First-principles data

Zr2Zn (I4/mcm)
functional: r²SCAN
⟨V$_{Bader}$⟩(Zr): 19.8 Å^3
⟨V$_{Bader}$⟩(Zn): 19.9 Å^3

Co$_{2}$NbYSb$_{2}$ (Pmn2$_{1}$)
functional: r²SCAN
⟨V$_{Bader}$⟩(Y): 15.0 Å^3
⟨V$_{Bader}$⟩(Nb): 15.4 Å^3
⟨V$_{Bader}$⟩(Co): 15.6 Å^3
⟨V$_{Bader}$⟩(Sb): 26.3 Å^3

MnRbSbTe$_{3}$ (P2$_{1}$/m)
functional: r2SCAN+rVV10
⟨V$_{Bader}$⟩(Rb): 29.5 Å^3
⟨V$_{Bader}$⟩(Mn): 16.1 Å^3
⟨V$_{Bader}$⟩(Sb): 25.3 Å^3
⟨V$_{Bader}$⟩(Te): 46.2 Å^3

RhNi$_{2}$Zr$_{5}$ (I4/mcm)
functional: r²SCAN
⟨V$_{Bader}$⟩(Zr): 16.5 Å^3
⟨V$_{Bader}$⟩(Ni): 19.2 Å^3
⟨V$_{Bader}$⟩(Rh): 27.9 Å^3

MnV4S8 (P63/mmc)
functional: r²SCAN
⟨V$_{Bader}$⟩(Mn): 10.9 Å^3
⟨V$_{Bader}$⟩(V): 9.1 Å^3
⟨V$_{Bader}$⟩(S): 21.9 Å^3

Al$_{2}$Mg$_{7}$Ba$_{3}$ (R$\bar{3}$m)
functional: r²SCAN
⟨V$_{Bader}$⟩(Ba): 32.6 Å^3
⟨V$_{Bader}$⟩(Mg): 23.4 Å^3
⟨V$_{Bader}$⟩(Al): 49.5 Å^3

Zr2TiZn2 (Cmmm)
functional: r²SCAN
⟨V$_{Bader}$⟩(Zr): 19.1 Å^3
⟨V$_{Bader}$⟩(Ti): 16.9 Å^3
⟨V$_{Bader}$⟩(Zn): 19.4 Å^3

Sc2Ir5P2 (P4/mmm)
functional: r²SCAN
⟨V$_{Bader}$⟩(Sc): 9.7 Å^3
⟨V$_{Bader}$⟩(Ir): 18.1 Å^3
⟨V$_{Bader}$⟩(P): 12.8 Å^3

GaCoY (C2/m)
functional: r²SCAN
⟨V$_{Bader}$⟩(Y): 16.6 Å^3
⟨V$_{Bader}$⟩(Co): 17.5 Å^3
⟨V$_{Bader}$⟩(Ga): 22.2 Å^3

Bi$_{3}$Fe$_{2}$ (R$\bar{3}$c)
functional: r²SCAN
⟨V$_{Bader}$⟩(Fe): 14.3 Å^3
⟨V$_{Bader}$⟩(Bi): 30.3 Å^3

Chevrel phase Mo$_{6}$TbSe$_{8}$
functional: r²SCAN
⟨V$_{Bader}$⟩(Tb): 17.8 Å^3
⟨V$_{Bader}$⟩(Mo): 14.2 Å^3
⟨V$_{Bader}$⟩(Se): 25.8 Å^3

ZnMn$_{2}$O$_{4}$ (zinc manganese oxide) (I4$_{1}$/a)
functional: r2SCAN+U
⟨V$_{Bader}$⟩(Zn): 10.8 Å^3
⟨V$_{Bader}$⟩(Mn): 7.8 Å^3
⟨V$_{Bader}$⟩(O): 12.2 Å^3